r2SCAN meta-GGA predicts that LiPd2Sn (space group No. 225) has a total magnetic moment per atom of 0.00 μ_B/atom.

r2SCAN meta-GGA predicts that Cu2RuO5 (space group No. 15) has a total magnetic moment per atom of 0.00 μ_B/atom.